{"formula": "C7H8FNO2S", "sg": "P21/c", "xc": "r2SCAN+rVV10", "unit cell volume (Z = 4) [Å³]": 784.0}
{"formula": "MgYAu2Cd2", "sg": "P-3m1", "xc": "PET-OMAD-S (machine-learned potential)", "unit cell volume [Å³]": 123.3, "number of formula units Z": 1}